Computed values

alpha-Mn2O4Si by HSE06 -> mean altermagnetic splitting in HSE06 0.021 eV
O4V3 (P2, monoclinic) by a test of r2SCAN+U's magnetic order (no splitting calculated) (remark: not an altermagnet) -> mean altermagnetic splitting in HSE06 0.000 eV